Simulation summary

According to PBE, AuCuMn2As2 (P-4m2, tetragonal) has a unit-cell volume of 97.75 Å³ and a number of atoms in the cell of 6.

According to r2SCAN, Li5Mn2P4 (I-4, tetragonal) has a unit-cell volume of 383.9 Å³ and a number of formula units Z of 2.

At the PBEsol level, rock-salt ZrS (Fm-3m) shows a unit-cell volume (8 atoms) of 138.1 Å³.

At the r2SCAN+rVV10 level, PdZrSe2 (P21/c, monoclinic) shows a unit-cell volume (16 atoms) of 374.1 Å³ and a volume per atom of 23.38 Å³.

According to HISS, CsCl-type InLa has a unit-cell volume (Z = 1) of 61.75 Å³.

According to GAM, TiW3B4 (Pmm2, orthorhombic) has a unit-cell volume (Z = 1) of 80.04 Å³.

At the r2SCAN level, Rh6Zn5As (Immm, orthorhombic) shows a unit-cell volume of 320.9 Å³ and a number of atoms in the cell of 24.

According to r2SCAN, MgBeZn2Te4 (P3m1) has a unit-cell volume (Z = 1) of 226.7 Å³.

At the r2SCAN level, Ni8PdPt3Ir4O32 (P2, monoclinic) shows a unit-cell volume (Z = 1) of 468.5 Å³.

At the r2SCAN level, LiNi2SbO6 (R3, rhombohedral) shows a unit-cell volume (hexagonal axes, Z = 3) of 297.0 Å³.

At the LDA level, RbCrSe2 (R3m, rhombohedral) shows a unit-cell volume (hexagonal axes, 12 atoms) of 277.9 Å³ and a volume per atom of 23.15 Å³.

According to PET-MAD-S 1.6 (machine-learned potential), CdF2 (P42/mnm) has a unit-cell volume of 91.37 Å³ and a number of atoms in the cell of 6.

At the PBEsol level, MgZnSi (P63/mmc, hexagonal) shows a unit-cell volume of 105.1 Å³, a number of formula units Z of 2 and a volume per atom of 17.51 Å³.

According to r2SCAN+D4, Al5Ga3P4As4 (Cm) has a unit-cell volume of 700.7 Å³, a number of atoms in the cell of 32 and a volume per atom of 21.90 Å³.

According to PBE, Li5HfP3 (C2/c, monoclinic) has a unit-cell volume of 635.0 Å³, a number of atoms in the cell of 36 and a volume per atom of 17.64 Å³.

According to PBE+D3(BJ), O1-NiO2 has a unit-cell volume of 30.19 Å³, a number of formula units Z of 1 and a volume per atom of 10.06 Å³.